| Formula | Space group | System | measured | Method | Remark | Result |
|---|---|---|---|---|---|---|
| Sn2GeSi | C2 | - | - | DFT (PBEsol) | - | bulk modulus K 57 GPa |
| ordered GaAs0.25P0.75 | P-43m, #215 | As self-interstitial (As_i), in the growth that favours it most | - | r²SCAN with HSE06 band edges | further charges may be stable | formation energy (charge +3, Fermi level at VBM) 3.51 eV; formation energy (charge +2, Fermi level at VBM) 3.36 eV; formation energy (charge +1, Fermi level at VBM) 3.14 eV |
| NaAg2AlF6 | R-3 | - | - | PET-MAD-S 1.6+D3(BJ) (machine-learned potential) | - | frequency of the lowest Γ-point optical mode (negative values denote imaginary frequencies) -26.17 cm-1 |
| Ba3S7Sb2 | C2/c, #15 | (001) slab | - | r²SCAN+rVV10 | - | valence band maximum below the vacuum level 4.84 eV |
| NbPSe | P4/nmm, #129 | on the lattice of UPSe | - | PBEsol+DMFT | - | calculated energy band gap 0.00 eV |
| BaEu2F8 | C2/m, #12 | - | - | r2SCAN meta-GGA | - | electron occupation of the 2p subshell per fluorine atom 5.6; occupied F 2p band centre relative to the VBM -2.54 eV |
| Bi2Se5Sr2 | Pnma, #62 | - | - | r²SCAN+rVV10 | - | G-modulus 15 GPa; elastic modulus (E) 40 GPa |
| TaRuAs | Pnma | - | - | r2SCAN meta-GGA | - | average interband contribution to Im(ε) in the 800–2500 nm range 34 |
| zinc-blende CdS | - | - | band gap = 2.4 eV (zincblende, 300 K, direct) | PBEsol+D3(BJ) | - | calculated smallest direct gap 1.063 eV |
| GaSn2Zr6 | P-62m, #189 | - | - | r2SCAN meta-GGA | - | volume-normalized absorption cross section of a small nanosphere in water (400–700 nm) 15 μm²/μm³; volume-normalized absorption cross section of a small nanosphere in water (700–1350 nm) 3.9 μm²/μm³ |
| Fe2O5Pd | C2/c, #15 | at 300 K | - | r²SCAN+U | - | lattice component of thermal conductivity (κ_l) 10 W/(m K); κ_L (isotopically pure) 10 W/(m K); phonon thermal conductivity for a grain size of 100 nm 6.2 W/(m K); lattice contribution to the thermal diffusivity 3.5 mm²/s; C_V 2.93 MJ/(m³ K); C_v-weighted anharmonic phonon linewidth as % of frequency 1.5 |
| LaO6Y3 | Cm, #8 | - | - | r²SCAN+rVV10 | - | cell volume per atom 14.1 Å3/atom |
| AlNb2O6 | P42/mnm | u: 2.0, j: 0.48, double counting: following, bands: r2scan, kelvin: 600 | - | r²SCAN+DMFT at 600 K with U = 2 eV and J = 0.48 eV | - | smaller of the magnetic-ion shares of the valence and conduction band edge states in DMFT, taken as 0 when no gap exists or a wide band sets it 0.00 % |
| K2NiMnS4 | Fddd | - | - | r2SCAN meta-GGA | - | calculated energy band gap 0.00 eV |
| BaLa2O7W | P21/c, #14 | - | - | r2SCAN meta-GGA | - | one-dimensional r.m.s. amplitude of vibration of barium atoms at 298 K 0.089 Å; one-dimensional r.m.s. amplitude of vibration of lanthanum atoms at 298 K 0.072 Å; one-dimensional r.m.s. amplitude of vibration of tungsten atoms at 298 K 0.063 Å; one-dimensional r.m.s. amplitude of vibration of oxygen atoms at 298 K 0.092 Å |
| NbV2 | Fd-3m, #227 | - | - | r²SCAN+rVV10 | - | ρ 7.19 g/cm3; energy relative to competing phases 14 meV/atom; cohesive energy of the solid 5.56 eV/atom; N(E_F) 1.73 per eV per atom |